Computed values

Al2SeS2 (C2/m), at 300 K | r2SCAN+rVV10 | median speed (heat carriers along the worst direction) 1.4 km/s | median lifetime (heat carriers along the worst direction) 12 ps
Mg2C (Fm-3m) | DFT (r2SCAN) | electrons per atom (filled shells, C 2p) 4.5 | band centre from the valence band top (filled shells, C 2p) -1.77 eV
tetragonal intermetallic TiAg4 (I4/m, tetragonal) | DFT (r2SCAN) | states at the Fermi level 0.30 per eV per atom
hexagonal intermetallic Zr3CuAu2Al3 (P-62m, hexagonal) | DFT (r2SCAN) | electrons per atom (filled shells, Zr 4d) 3.1 | band centre from the Fermi level (filled shells, Zr 4d) -2.39 eV | electrons per atom (filled shells, Cu 3d) 9.6 | band centre from the Fermi level (filled shells, Cu 3d) -4.27 eV | electrons per atom (filled shells, Au 5d) 9.4 | band centre from the Fermi level (filled shells, Au 5d) -5.88 eV
tetragonal intermetallic Cr5Mn4 (I4/mmm, tetragonal) | r2SCAN + SOC | magnetic anisotropy constant -0.15 MJ/m³ | magnetic anisotropy energy -0.013 meV per magnetic atom
monoclinic YInGe2O7 (C2, monoclinic), biaxially strained by -2% in the (001) plane | DFT (r2SCAN) | lattice constant a 6.741 Å | lattice constant b 8.752 Å | lattice constant c 4.998 Å | density 5.283 g/cm³ | mean distance to the nearest neighbour 1.821 Å | shortest distance from O to its first shell of neighbours 1.739 Å
tetragonal Ti5Te4(110) deposited on tetragonal Nb5Te4(110) | r2SCAN+rVV10 | work of separation 0.773 J/m² | shortest distance across 2.74 Å | contact potential -0.0880 eV
CaPtCd2 (Cmcm), neutral Ca vacancy | DFT (r2SCAN) | change of the net moment by a vacancy 0.00 μB
triclinic CaBi6O4(PO4)4 (P-1, triclinic) | DFT (r2SCAN) | theoretical band gap 4.16 eV
tetragonal La2AsN (P4/mmm, tetragonal), [110] axis strained uniaxially by +2.4% | DFT (r2SCAN) | lattice constant a 4.154 Å | lattice constant c 5.812 Å | density 6.073 g/cm³ | mean distance to the nearest neighbour 2.897 Å | shortest distance from La to its first shell of neighbours 2.897 Å | longest distance from La to its first shell of neighbours 2.978 Å
rhombohedral MgCo2SbO6 (R3, rhombohedral) | hybrid DFT (HSE06) | sizes of the largest moments within atomic spheres (Co) 2.58 μB
orthorhombic intermetallic AgZn5 (Cmmm, orthorhombic), biaxially strained by +2.4% in the (001) plane | DFT (PBEsol) | theoretical band gap 0.00 eV
rhombohedral CaCd2ZnS4 (calcium cadmium zinc sulfide) (R3m, rhombohedral) | PET-MAD-S 1.6 (machine-learned potential) | volume 25.1 Å³/atom
triclinic Ni5(PO4)4 (P-1, triclinic) | r2SCAN+U | formation energy -1.89 eV/atom
rhombohedral BaTa2O3(PO4)2 (R-3m, rhombohedral), (11-20) slab, a half layer of O termination above BaTa2O5P2, from the bulk band edges | DFT (r2SCAN) | surface electron affinity 3.53 eV
monoclinic SrBi2O4 (strontium bismuth oxide) (C2/m, monoclinic), Ni-for-Bi substitution, 4i site at (0.42, 0, 0.73), under the growth conditions most favorable for the defect | r2SCAN+rVV10 with HSE06 band edges (remark: further charges may be stable) | formation energy with Fermi level at valence band top (charge 0) 1.22 eV | formation energy with Fermi level at valence band top (charge -1) 3.26 eV | formation energy with Fermi level at valence band top (charge -2) 6.72 eV
rhombohedral intermetallic Th3Au4 (R-3, rhombohedral) | DFT (r2SCAN) | field gradient Vzz (Th) 19.3 ×10²¹ V/m² | quadrupole coupling size (Th) 1449 MHz | highest NQR line (Th) 434 MHz
trigonal intermetallic ScPt2ZnGa2 (P-3m1, trigonal) | DFT (r2SCAN) | electrons per atom (filled shells, Ga 4s) 1.3 | band centre from the Fermi level (filled shells, Ga 4s) -7.27 eV | electrons per atom (filled shells, Ga 4p) 2.5 | band centre from the Fermi level (filled shells, Ga 4p) -3.91 eV
rhombohedral Sc3Zr5N8 (scandium zirconium nitride) (R-3m, rhombohedral) | DFT (r2SCAN) | reflectance (450 nm) 5 % | reflectance (550 nm) 83 % | reflectance (633 nm) 90 % | reflectance (650 nm) 91 %
orthorhombic intermetallic YMgAg (Pnma, orthorhombic) | DFT (r2SCAN) | mean Bader charge (Y) 1.50 e | mean Bader charge (Mg) 1.30 e | mean Bader charge (Ag) -2.80 e
amorphous ZrSiO4, interstitial B, site-to-site average | DFT (r2SCAN) (remark: the same calculation in HSE06 failed its lab check; a learned potential made the glass) | transition level above valence band (+3/+2) 3.27 eV | transition level above valence band (+2/+1) 2.95 eV | transition level above valence band (+3/+1) 3.11 eV
orthorhombic Sr3P4(110) deposited on rock-salt LiH(100) | r2SCAN+rVV10 | work of separation 0.44 J/m² | shortest distance across 2.42 Å | interface dipole -0.13 eV
monoclinic Tl4SiS4 (Cc, monoclinic) | r2SCAN and r2SCAN+rVV10 (remark: signs depend on the cell's orientation) | electrons' part of the Pockels coefficient (r11) -1.32 pm/V | electrons' part of the Pockels coefficient (r31) -0.13 pm/V | electrons' part of the Pockels coefficient (r13) -0.40 pm/V | electrons' part of the Pockels coefficient (r51) -0.38 pm/V | electrons' part of the Pockels coefficient (r42) -0.89 pm/V | electrons' part of the Pockels coefficient (r62) -0.01 pm/V
triclinic MgFeSn2O6 (magnesium iron tin oxide) (P1, triclinic) | r2SCAN+U shifted to the HSE06 gap | theoretical onset above band gap 1.85 eV | onset of direct absorption at 10 per μm 4.57 eV | direct absorption at 589 nm 0.16 per μm | efficiency of an ideal solar cell 0.5 μm thick by direct absorption 5.2 %